Calculated properties

crystal	space group	functional	calculated energy gap for one spin direction [eV]
Ca₃Fe₂O₇	Cmc2₁	HSE	2.55
EuCuP	P6₃/mmc	HSE	0.45
HgCr₅Se₈	C2/m	HSE	2.28
Ca₂AlTiO₆	P2₁/c	HSE	5.37